## rhombohedral Y2Ni17 [#166]
r2SCAN results
formation energy from the elements: -0.17 eV atom⁻¹

## F-43m CuBr(110) on I-42d CuGaSe2(110)
HSE06 results
remark: not checked against measurements
valence-band offset (CuBr minus CuGaSe2): -0.15 eV
conduction-band offset (CuBr minus CuGaSe2): 0.66 eV

## tetragonal SmSF (001) deposited on cubic AlP (100)
r2SCAN+rVV10 with HSE06 band edges results
remark: 4f levels left out
valence-band offset (SmSF minus AlP): -1.57 eV
conduction-band offset (SmSF minus AlP): -1.80 eV

## rhombohedral Hf3WAl8 [#160]
r2SCAN results
electric field gradient Vzz at W: -2.04 ×10²¹ V/m²
η of the EFG at W: 0.00

## cubic FeIr7 [#225]
MACE-MPA-0 (machine-learned potential) results
remark: not the ground state
formation energy from the elements: -0.03 eV atom⁻¹

## wurtzite BeTe, substitutional gallium impurity at the beryllium site
DD-RSH-CAM results
remark: further charges may be stable
transition level ε(+/-) measured from the VBM: 2.08 eV
transition level ε(+/-) measured down from the CBM: 1.07 eV

## K2LiMnCl6 [P-3m1]
r2SCAN+U+rVV10 results
Mn atomic magnetic moment μ(Mn): 3.94 Bohr magnetons
Cl atomic magnetic moment μ(Cl): -0.03 Bohr magnetons

## orthorhombic Hf2Nb3Ge4 [#62]
r2SCAN results
calculated density: 9.87 g/cm^3
ΔE vs. competing phases: -50 meV per atom
atomization energy per atom: 5.98 eV atom⁻¹
DOS at EF: 0.40 per eV per atom